With SevenNet-l3i5 (machine-learned potential), we obtain for ZnHfO₃ (R3c, No. 161) a lowest q = 0 optical phonon frequency ν_opt (minus sign if imaginary) of 44.29 cm^-1.

Calculations on NaBC (P6₃/mmc, No. 194) (+3% biaxial strain in the (0001) plane) with GGA-PBEsol yield a lowest q = 0 optical phonon frequency ν_opt (minus sign if imaginary) of 151.5 cm^-1.

With PBEsol+U, we obtain for SrRhO₆I (P312, No. 149) a lowest q = 0 optical phonon frequency ν_opt (minus sign if imaginary) of 127.4 cm^-1.

Calculations on BiInO₂S (P4mm, No. 99) with BEEF-vdW yield a lowest q = 0 optical phonon frequency ν_opt (minus sign if imaginary) of 66.04 cm^-1.